Simulation summary

r2SCAN with HSE06 band edges gives the Fe$_{Ta}$ defect in O$_{26}$Si$_{4}$Sr$_{3}$Ta$_{6}$ [P$\bar{6}$2m] (under the most favorable growth conditions for the defect) (remark: further charges may be stable) a formation energy with Fermi level at valence band top (charge 0) of 2.42 eV, a formation energy with Fermi level at valence band top (charge -1) of 4.17 eV and a formation energy with Fermi level at valence band top (charge -2) of 6.17 eV.
DFT (r2SCAN) gives substitutional Zr on the Ni site at the NiSi(001)/Si(001) interface (at a coverage of 0.56 × 10¹⁴ atoms cm⁻²) (remark: another sort of site lies lower; the contact is strongly strained; an idealized interface; this method failed its lab check) a segregation energy (from the interior of NiSi) of -2.53 eV.
hybrid DFT (HSE06) gives V2BrCl3 [C2/m] a calculated least direct gap of 4.22 eV.
DFT (r2SCAN) predicts that C$_{3}$Ca$_{2}$MgO$_{9}$(110) surface [Cc] (remark: perhaps lowered by a distortion) has a surface energy of 0.82 J/m2.
r2SCAN+rVV10 predicts that hexagonal La(0001) on a monoclinic HfO$_{2}$(10$\bar{1}$) substrate has a shortest distance across of 2.32 Å and an interface dipole of 0.31 eV.
DFT (r2SCAN) predicts that Nb$_{2}$Pd(100) surface [Fmmm] (slab thickness = 7.2 Å) has a work function of 3.76 eV.
r2SCAN with HSE06 band edges predicts that Mn on Li's site in Li3NbO4 [P2/c] (site 2f at 0.5 0.87 0.25) (remark: further charges may be stable) has a transition level above valence band (+3/+2) of 2.52 eV, a transition level below conduction band (+3/+2) of 2.96 eV, a transition level above valence band (+2/+1) of 3.04 eV, a transition level below conduction band (+2/+1) of 2.43 eV and a transition level above valence band (+1/0) of 5.00 eV.
r2SCAN shifted to the HSE06 gap predicts that CeO$_{6}$PtSr$_{2}$ [C2/m] has a refractive index at long wavelengths of 2.21, an electronic permittivity of 4.90, a refractive index at 589 nm of 2.30, a birefringence at long wavelengths of 0.038, a birefringence at 589 nm of 0.044 and a Abbe number of 17.
DFT (r2SCAN) gives SiY$_{3}$ [Pnma] a resistivity times mean free path along worst axis of 93.7 ×10⁻¹⁶ Ω m² and a spin polarisation of current of 22 %.
hybrid DFT (HSE06) gives Cl$_{8}$In$_{3}$MnTl$_{3}$ [R$\bar{3}$m] a sizes of the largest moments within atomic spheres (Mn) of 4.53 μB.
r2SCAN+rVV10 predicts that cubic BAs(110) on an orthorhombic GeS(100) substrate has a work of separation of 0.576 J/m², a shortest distance across of 1.93 Å and an interface dipole of 0.162 eV.
DFT-PBEsol predicts that CaCr$_{2}$In$_{4}$ [I4/mmm] (remark: not the ground state) has an elastic constant C13 of 25.90 GPa, an elastic constant C33 of 121.8 GPa, an elastic constant C44 of 22.53 GPa, a largest spin moment on one atom of 3.397 μB, a Poisson's ratio (Hill average) of 0.280 and a longitudinal speed of sound in a polycrystal of 3.817 km/s.
DFT (r2SCAN) gives Cu3VSe4 [P-43m] a bulk over shear modulus of 1.68, a longitudinal sound speed of 3.65 km/s, a transverse sound speed of 2.10 km/s, a mean sound speed of 2.34 km/s, a Debye temperature of 249 K and a minimum lattice thermal conductivity of 0.56 W/(m K).
r2SCAN+U gives Ce$_{7}$O$_{12}$ [R$\bar{3}$] a unscreened plasma energy of free electrons of 0.23 eV, a lowest plasmon of 0.28 eV, an interband onset of 3.40 eV, a width of clear window above plasmon of 3.11 eV, a sunlight absorbed by an opaque piece of 85 % and a daylight through a 10 nm film of 94 %.
PET-OMat-S (machine-learned potential) gives Fe$_{3}$Sn$_{2}$ [R$\bar{3}$m] (uniaxial strain ∥ [0001]: +2%) a volume of 16.5 Å³/atom.
r2SCAN+rVV10 gives I41/amd Sn(110) on P6222 TaGe2(0001) a work of separation of 1.83 J/m², a shortest distance across of 2.66 Å and a contact potential of -0.131 eV.